At the DFT (r2SCAN) level, NaErP<sub>2</sub>S<sub>6</sub> [No. 2] shows an effective mass of electrons at an angle of 7° to [01−1] of 0.63 m_0, an effective mass of electrons at an angle of 10° to [1−1−1] of 1.6 m_0 and an effective mass of electrons at an angle of 23° to [111] of 1.8 m_0.
According to r2SCAN + SOC, electrons in the conduction band of Li<sub>5</sub>NCl<sub>2</sub> [No. 166] has a Seebeck coefficient at 600 K and a carrier concentration of 1e+18 cm⁻³ of -594 μV K⁻¹, a Seebeck coefficient at 600 K and a carrier concentration of 1e+19 cm⁻³ of -396 μV K⁻¹, a Seebeck coefficient at 600 K and a carrier concentration of 1e+20 cm⁻³ of -209 μV K⁻¹ and a Seebeck coefficient at 600 K and a carrier concentration of 1e+21 cm⁻³ of -72 μV K⁻¹.
At the DFT (r2SCAN) level, YIrPtGe2 [P4/nmm] shows a N(E<sub>F</sub>) with SOC of 0.36 per eV per atom.
According to r2SCAN+rVV10, CdZnTe<sub>2</sub> [No. 8] has a hull distance of 19 meV per atom, a cohesive energy (E<sub>coh</sub>) of 2.51 eV atom⁻¹, a calculated density of 5.75 g/cm^3 and a DFT+SOC formation energy of -0.498 eV atom⁻¹.
According to DFT-PBEsol, half-Heusler HfCoBi has a formation energy from the elements of -0.42 eV atom⁻¹.
According to hybrid DFT (HSE06), Na on Hf's site in amorphous HfO2 (remark: this method missed its lab check; a learned potential made the glass) has a spread (1σ) across sites of the vertical defect level above E<sub>v</sub> for charge -2 to -3 of 0.34 eV.
At the DFT (r2SCAN) level, MgZnPdF<sub>6</sub> [No. 163] shows an effective hole mass parallel to the ab plane of 19 m_0.
At the Meep, on r2SCAN level, YRh<sub>2</sub>In [No. 225] shows an ER of the wire-grid polarizer (WGP) at 365 nm of 28.2 dB and a transmittance of the wire-grid polariser at a wavelength of 365 nm of 66 %.
At the r2SCAN+U level, CeAsO<sub>3</sub> [No. 11] shows a bulk elastic modulus of 108 GPa.
At the r2SCAN+rVV10 level, InS [No. 187] shows a conduction-band effective mass parallel to the ab plane of 0.20 m_0 and a conduction-band effective mass along c of 0.16 m_0. As measured, InS (orthorhombic, Pnnm) has an electron mass of 0.4 m_e.
At the HSE06 + SOC level, defect chalcopyrite HgGa<sub>2</sub>Se<sub>4</sub> shows a S<sub>undoped</sub>(900 K) of -728 μV K⁻¹.
At the DFT (r2SCAN) level, La<sub>2</sub>Zr<sub>3</sub>Sn<sub>4</sub> [No. 14] shows a total spin moment M<sub>spin</sub> with spin–orbit coupling (SOC) of 1.91 μB per formula unit.
According to DFT (r2SCAN), KCoS<sub>2</sub> [No. 164] has a hull distance of 49 meV per atom, a cohesive energy (E<sub>coh</sub>) of 3.67 eV atom⁻¹ and a calculated density of 3.65 g/cm^3.
At the DFT (r2SCAN) level, CrRh2S4 [P4122] shows a zz component of the Cr electric-field-gradient tensor in its principal axis system of -0.70 ×10²¹ V/m², a Cr-site field-gradient asymmetry parameter of 0.38, a magnitude of C<sub>Q</sub>(Cr) of 2.54 MHz and a position of the highest-frequency peak in the chromium NQR spectrum of 1.30 MHz.
According to r2SCAN+U, LiCr2SbO6 [R3] has an effective hole mass parallel to the ab plane of 11 m_0 and a c-axis hole effective mass of 4.5 m_0.
According to DFT (r2SCAN), Cs<sub>2</sub>NaTiOF<sub>5</sub> [No. 107] has a hull distance of 0.0 meV per atom, a cohesive energy (E<sub>coh</sub>) of 4.72 eV atom⁻¹ and a calculated density of 4.43 g/cm^3.
According to DFT-PBEsol, the (100) surface of TaCoNi [I4mm] (6.2 Å film) has a vacuum work function of 4.34 eV.
According to r2SCAN + SOC, thiospinel MgTi<sub>2</sub>S<sub>4</sub> has an orbital moment μ<sub>L</sub> of Ti for spins parallel to the a axis of -0.014 μ_B.
At the DFT-PBEsol level, Ti<sub>2</sub>ZrCo<sub>3</sub> [No. 123] (keeping the Hf<sub>2</sub>ZrCo<sub>3</sub> lattice) shows a nearest-neighbor distance averaged over all atoms of 2.640 Å and an average Ti-site bond length (8 nearest neighbors) of 2.618 Å.
At the DFT (r2SCAN) level, La<sub>2</sub>MnIr<sub>3</sub>Si<sub>4</sub> [No. 115] shows a lanthanum 5d occupation number per atom of 2.3, a DOS-weighted average of E − E<sub>F</sub> over occupied La 5d states of -2.86 eV, a lanthanum 4f occupation number per atom of 0.2, a DOS-weighted average of E − E<sub>F</sub> over occupied La 4f states of -1.99 eV, a manganese 3d occupation number per atom of 5.6 and a DOS-weighted average of E − E<sub>F</sub> over occupied Mn 3d states of -2.84 eV.
According to DFT (r2SCAN), a neutral O vacancy in CaCu<sub>5</sub>V<sub>2</sub>O<sub>12</sub> [No. 5] has a ΔM<sub>tot</sub> per vacancy of -1.92 μ_B.
At the r2SCAN+rVV10 level, TmCoBr [P-3m1] shows a formation energy from the elements of -1.11 eV atom⁻¹.
At the r2SCAN+rVV10 level, K<sub>4</sub>AgPu<sub>3</sub>S<sub>8</sub> [No. 12] shows a zz component of the Ag electric-field-gradient tensor in its principal axis system of 2.95 ×10²¹ V/m² and an Ag-site field-gradient asymmetry parameter of 0.09.
According to DFT (r2SCAN), CrNi<sub>4</sub>Zn<sub>3</sub> [No. 123] has an atomic volume of 11.6 Å³/atom.
At the DFT (r2SCAN) level, LaRhAs [No. 187] shows a N(E<sub>F</sub>) of 0.65 per eV per atom.
At the DFT (r2SCAN) level, La<sub>6</sub>ZnIn<sub>5</sub> [No. 65] shows a lanthanum 5d occupation number per atom of 2.2, a DOS-weighted average of E − E<sub>F</sub> over occupied La 5d states of -1.65 eV, a lanthanum 4f occupation number per atom of 0.1, a DOS-weighted average of E − E<sub>F</sub> over occupied La 4f states of -0.92 eV, a zinc 3d occupation number per atom of 10 and a DOS-weighted average of E − E<sub>F</sub> over occupied Zn 3d states of -7.10 eV.
According to r2SCAN+U, ZnMn<sub>12</sub>Al<sub>7</sub>Si<sub>11</sub>O<sub>44</sub>(AsO<sub>4</sub>) [No. 1] (remark: the magnetic order is undecided) has a largest local moment of 4.35 μ_B, a magnetisation μ<sub>0M</sub> of 0.00 T and a ferromagnetic stabilization energy relative to the lowest competing magnetic order of -3.8 meV per magnetic atom.
According to DD-r2SCANH with spin-orbit coupling, Ag<sub>2</sub>Se [No. 87] has a calculated E<sub>g</sub> of 2.63 eV. Experiment gives Ag2Se (P212121) a band gap of 0.08 eV (293 K).
According to DFT (r2SCAN), a dilute F solute on O's site in IrO2 [P42/mnm] (remark: with a chemical potential of -1.42 eV for the replaced atom) has an E<sub>sol</sub> relative to the pure solute element of -1.29 eV.
At the DFT (r2SCAN) level, Rb<sub>2</sub>AgNbO<sub>4</sub> [No. 82] shows a hull distance of 56 meV per atom, a cohesive energy (E<sub>coh</sub>) of 4.77 eV atom⁻¹ and a calculated density of 4.65 g/cm^3.
At the r2SCAN, harmonic level, Ti<sub>4</sub>N<sub>5</sub> [No. 87] shows a softest optical mode frequency at the Γ point (r2SCAN, negative for an unstable mode) of 92 1/cm, a r2SCAN wavenumber of the highest optical mode at Γ excluding the non-analytical term of 640 1/cm, a r2SCAN frequency of the softest cell-doubling mode (imaginary shown as negative) of 85 1/cm, a largest imaginary phonon frequency (r2SCAN, given as negative, 0 if none) of 0 1/cm, a highest phonon frequency calculated with r2SCAN of 718 1/cm and an average phonon frequency ⟨ω⟩ calculated with r2SCAN of 407 1/cm.
At the DFT (r2SCAN) level, Ta<sub>3</sub>Ir<sub>3</sub>Ge<sub>2</sub>Si [No. 189] shows an atomic volume of 15.3 Å³/atom.